According to r²SCAN, trigonal ZrHf2InRb4SbO12 (space group P3m1) has a total magnetic moment of 0.00 μB/formula unit.
At the MS1 level, monoclinic Al5PdCo2Ir2 (space group C2/m) (remark: another spin order may be lower) shows a total magnetic moment of 1.96 μB/formula unit.
At the SCAN level, MnFeCo3Ni3 (space group P4mm) (remark: another spin order may be lower) shows a total magnetic moment of 13.44 μB/formula unit.
According to r²SCAN, TlNbWO6 (space group Ima2) has a total magnetic moment of 0.00 μB/formula unit.
At the r²SCAN+U level, MnAu2F8 (space group P21/c) shows a total magnetic moment of 0.00 μB/formula unit.
At the r²SCAN level, tetragonal IrFeHf2 (space group P4/mmm) shows a total magnetic moment of 1.0 μB/formula unit.
At the PBEsol level, orthorhombic AlIn5Co6 (space group Cmmm) (remark: another spin order may be lower) shows a total magnetic moment of 0.99 μB/formula unit.
At the r²SCAN+D4 level, monoclinic ZrOF (space group P21/c) shows a total magnetic moment of 0.00 μB/formula unit.
At the r²SCAN level, Sn2C (space group I41/amd) shows a total magnetic moment of 0.00 μB/formula unit.
At the r²SCAN+rVV10 level, orthorhombic Hg2NaRbCl6 (space group Pmn21) shows a total magnetic moment of 0.00 μB/formula unit.
At the PBEsol level, trigonal CoSb2O6 (space group P-31m) (remark: other calculations of this phase find no net moment) shows a total magnetic moment of 3.01 μB/formula unit.
According to LDA, tetragonal PdPtRhCr (space group P4mm) has a total magnetic moment of 0.00 μB/formula unit.
According to r²SCAN, tetragonal NiPt2Co (space group I-4m2) (remark: another spin order may be lower) has a total magnetic moment of 3.55 μB/formula unit.
According to PBE+U, orthorhombic FeAg3Cs2O4 (space group Ibam) has a total magnetic moment of 0.00 μB/formula unit.
At the r²SCAN level, tetragonal Al2AsSe (space group P4/mmm) shows a total magnetic moment of 0.00 μB/formula unit.
At the r²SCAN level, orthorhombic UMnTlS3 (space group Cmcm) shows a total magnetic moment of 0.00 μB/formula unit.
According to PBE+U, KFeSi3O8 (space group P-1) has a total magnetic moment of 0.00 μB/formula unit.
At the r²SCAN+rVV10 level, 2H-WSe2 (space group P63/mmc) shows a total magnetic moment of 0.00 μB/formula unit.
According to r²SCAN, tetragonal BeB2Se4 (space group I-42m) has a total magnetic moment of 0.00 μB/formula unit.
At the r²SCAN level, monoclinic Ni2CoFe9Mn3 (space group Cm) (remark: another spin order may be lower) shows a total magnetic moment of 39.30 μB/formula unit.
According to r²SCAN, orthorhombic Co5Zr (space group Cmmm) (remark: another spin order may be lower) has a total magnetic moment of 6.97 μB/formula unit.
According to r²SCAN, tetragonal Fe2TiAs (space group I4/mmm) has a total magnetic moment of 0.00 μB/formula unit.
At the r²SCAN level, rhombohedral UTe7O24 (space group R-3) shows a total magnetic moment of 0.00 μB/formula unit.
At the r²SCAN level, monoclinic Ca3SiBr2 (space group C2/m) shows a total magnetic moment of 0.00 μB/formula unit.